Computed values

Q: What does r2SCAN+rVV10 give for the (11-20) surface of In2SeS (space group P3m1) (remark: perhaps lowered by a distortion)?
A: The surface energy is 0.36 J/m².

Q: What does DFT (r2SCAN) give for the (001) surface of IrAl4Ge (space group I41/amd) (ending in half a plane of IrGe over 4 Al)?
A: The surface energy is 1.74 J/m².